DFT results

- Mg2PtTe2I4 (P-3m1): HSE06 theoretical direct band gap 1.23 eV
- Na4HI3 (Pm-3m): PET-OMAD-S (machine-learned potential) V/N 30.3 Å3/atom